Calculated properties

Calculations on FePd8Cu2 (space group C2/m) (-1% equibiaxial strain in (001)) with DFT-PBEsol yield a first-shell Fe bond distance (max.) of 2.710 Å and a perpendicular strain ε_⊥ along the (001) normal of 1.048 %. With DFT-r2SCAN, we obtain for ferroselite (FeSe2) (P = 2 GPa) a first-shell Fe bond distance (max.) of 2.366 Å and a ΔV/V of -1.519 %.